Crystal  Symmetry  System  Theory  Energy of defect formation with the Fermi level at the gap centre [eV]
BaSr2O3  Immm  N on O's site, site 4j at 0.5 0 0.18, in the growth that favours it most  r2SCAN with HSE06 band edges  1.25